First-principles data

Calculations on BaHfP2 (P4/nmm) with SOGGA yield a density of states within about 0.2 eV of the Fermi energy of 0.080 states/eV per atom. Calculations on Nb2Se (P4/nmm) with SOGGA yield a density of states within about 0.2 eV of the Fermi energy of 0.664 states/eV per atom. Calculations on Ag2Te3 (Immm) with rev-vdW-DF2 yield a density of states within about 0.2 eV of the Fermi energy of 0.301 states/eV per atom. With SCAN+rVV10, we obtain for VNi2Al (Fm-3m) a density of states within about 0.2 eV of the Fermi energy of 0.783 states/eV per atom and a mean magnitude of the group velocity on the Fermi surface of 2.681 10⁵ m/s. With rMS-RPBEl, we obtain for LaPtAu2 (C2/c) (at 3 GPa) a density of states within about 0.2 eV of the Fermi energy of 0.441 states/eV per atom. Calculations on YRh2Sn (I4/mmm) with MGGAC yield a density of states within about 0.2 eV of the Fermi energy of 0.366 states/eV per atom and a mean magnitude of the group velocity on the Fermi surface of 5.766 10⁵ m/s. Calculations on La2PTe(11-20) surface (R3m) (4.2-Å-thick slab) with r2SCAN yield a density of states within about 0.2 eV of the Fermi energy of 0.691 states/eV per atom. With HSE12s, we obtain for GeSi7C2 (Imm2) a density of states within about 0.2 eV of the Fermi energy of 0.043 states/eV per atom. Calculations on CaAg2 (Imma) with r2SCAN+D3(BJ) yield a density of states within about 0.2 eV of the Fermi energy of 0.363 states/eV per atom. Calculations on TiZr (I4/mmm) with rev-vdW-DF2 yield a density of states within about 0.2 eV of the Fermi energy of 1.577 states/eV per atom. Calculations on YZrInGa (P4mm) (fixed ScZrInGa cell) with OFR2 yield a density of states within about 0.2 eV of the Fermi energy of 0.818 states/eV per atom. With PBEsol, we obtain for MgCd3Se3Te (Pmm2) (+1% biaxial strain in the (001) plane, other dimensions held) a density of states within about 0.2 eV of the Fermi energy of 0.220 states/eV per atom, an energy difference ΔE with respect to the unstrained lattice of 1.810 meV atom⁻¹ and a mean in-plane stress σ∥ (positive = tensile) of 1.434 GPa. Calculations on the (100) surface of CaPd2In7 (I4/mmm) (4.6 Å film) with r2SCAN yield a density of states within about 0.2 eV of the Fermi energy of 0.668 states/eV per atom. With HSE06+D3(BJ), we obtain for Pd3TeS3Se2 (P3m1) a density of states within about 0.2 eV of the Fermi energy of 0.285 states/eV per atom. Calculations on Ba2Cd3Ag (R-3m) with HSE03+SOC yield a density of states within about 0.2 eV of the Fermi energy of 0.789 states/eV per atom. With r2SCAN+rVV10, we obtain for Ru2CuAl6 (Immm) (on the lattice of Ag2CuAl6) a density of states within about 0.2 eV of the Fermi energy of 0.480 states/eV per atom. With MGGAC, we obtain for MoGeO2 (C2/m) (remark: doubtful) a density of states within about 0.2 eV of the Fermi energy of 0.335 states/eV per atom. Calculations on PdCuZn2 (P4/mmm) with r2SCAN yield a density of states within about 0.2 eV of the Fermi energy of 0.305 states/eV per atom, a mean magnitude of the group velocity on the Fermi surface of 9.107 10⁵ m/s, a polarization-averaged intraband plasma energy of 8.148 eV, a free-carrier plasma energy in the ab plane of 8.052 eV, a Drude plasma energy ħω_p along the c axis of 8.337 eV and a directionally averaged resistivity–mean free path product of 8.059 10⁻¹⁶ Ω m². With vdW-DF3-opt2, we obtain for rocksalt BP a density of states within about 0.2 eV of the Fermi energy of 0.379 states/eV per atom, a mean magnitude of the group velocity on the Fermi surface of 11.02 10⁵ m/s and a relative energy vs. the sphalerite-type polymorph of 1045 meV atom⁻¹. With rev-vdW-DF2, we obtain for Hf2TiTe6 (C2/m) a density of states within about 0.2 eV of the Fermi energy of 0.358 states/eV per atom. Calculations on HfRuRhGa (F-43m) with rev-vdW-DF2 yield a density of states within about 0.2 eV of the Fermi energy of 0.097 states/eV per atom. With PBEsol, we obtain for HfZr3VN5(110) surface (I4mm) (9.0-Å-thick slab) (remark: not the ground state) a density of states within about 0.2 eV of the Fermi energy of 0.458 states/eV per atom, a spin polarization near EF of 2.53 % and a maximum atom-resolved spin moment of 0.518 μB. With r2SCAN+rVV10, we obtain for VPtPdCu (F-43m) a density of states within about 0.2 eV of the Fermi energy of 0.995 states/eV per atom and a mean magnitude of the group velocity on the Fermi surface of 2.301 10⁵ m/s. With optB88-vdW, we obtain for NbBSe (R-3m) (-0.75% uniaxial strain along [1-100]) a density of states within about 0.2 eV of the Fermi energy of 0.236 states/eV per atom. Calculations on Ti3MoIr(001) surface (Cmcm) (8.8-Å-thick slab) with PBEsol yield a density of states within about 0.2 eV of the Fermi energy of 0.883 states/eV per atom. Calculations on a sheet of VTe2 (R3m) (3 layers) with rev-vdW-DF2 yield a density of states within about 0.2 eV of the Fermi energy of 0.374 states/eV per atom, a spin polarization near EF of -35.99 % and a maximum atom-resolved spin moment of 0.921 μB. With HSE06, we obtain for YRu2AlSi (I4mm) a density of states within about 0.2 eV of the Fermi energy of 0.182 states/eV per atom. With PBEsol, we obtain for tetragonal Pt2Si a density of states within about 0.2 eV of the Fermi energy of 0.344 states/eV per atom and a mean magnitude of the group velocity on the Fermi surface of 7.782 10⁵ m/s. With r2SCAN, we obtain for NbMo3 (Immm) a density of states within about 0.2 eV of the Fermi energy of 0.480 states/eV per atom and a mean magnitude of the group velocity on the Fermi surface of 7.820 10⁵ m/s. Calculations on Y3HfCu2 (P4/mmm) with r2SCAN yield a density of states within about 0.2 eV of the Fermi energy of 0.812 states/eV per atom, a polarization-averaged intraband plasma energy of 3.690 eV, a free-carrier plasma energy in the ab plane of 4.148 eV, a Drude plasma energy ħω_p along the c axis of 2.538 eV, a directionally averaged resistivity–mean free path product of 15.29 10⁻¹⁶ Ω m² and a ρλ figure of merit for basal-plane transport of 12.04 10⁻¹⁶ Ω m². With HSE06, we obtain for FeCo4Ni4(001) surface (I4/mmm) (6.9-Å-thick slab) a density of states within about 0.2 eV of the Fermi energy of 0.189 states/eV per atom, a spin polarization near EF of 22.36 % and a maximum atom-resolved spin moment of 3.368 μB. Calculations on WAlO4 (Cmmm) with LDA yield a density of states within about 0.2 eV of the Fermi energy of 0.218 states/eV per atom.